Simulation summary

Calculations on monoclinic InTa₃(PO₄)₆ (Pc, monoclinic) with r²SCAN yield a ΔE_f of -2.6 eV/atom.
With r²SCAN, we obtain for MgGeF6 (R-3) a ΔE_f of -3.1 eV/atom.
Calculations on monoclinic AlHTe (C2/m, monoclinic) with r²SCAN+rVV10 yield a ΔE_f of -0.3 eV/atom.
When SiO2 (alpha quartz, P3121) is measured, the formation enthalpy is -910.94 kJ/mol. With GGA-PBEsol, we obtain for orthorhombic SiO₂ (P2₁2₁2₁, orthorhombic) a ΔE_f of -2.9 eV/atom.
Calculations on tetragonal MnNiGe (P4/nmm, tetragonal) with r²SCAN yield a ΔE_f of -0.3 eV/atom.
Calculations on Sr2Mg12In7 (P-3) with r²SCAN yield a ΔE_f of -0.2 eV/atom.
With r²SCAN+rVV10, we obtain for orthorhombic C₇H₉N (Fdd2, orthorhombic) a ΔE_f of -0.1 eV/atom.
When PaCl5 (C2/c) is measured, the formation enthalpy is -1145 kJ/mol (single crystal, 298 K). With optB86b-vdW, we obtain for monoclinic PaCl₅ (C2/c, monoclinic) a ΔE_f of -2.0 eV/atom.
Calculations on Ge5Se4Te (I4/mmm) with LDA (remark: doubtful: it includes the strain energy of another functional's geometry) yield a ΔE_f of -0.2 eV/atom.
Calculations on cubic AcCuO₃ (Pm-3m, cubic) with r²SCAN yield a ΔE_f of -2.3 eV/atom.
Calculations on FeB-type YNi (Pnma, orthorhombic) with B3LYP yield a ΔE_f of -0.6 eV/atom.
With r²SCAN, we obtain for tetragonal LaScMgSn₂ (I-4m2, tetragonal) a ΔE_f of -0.7 eV/atom.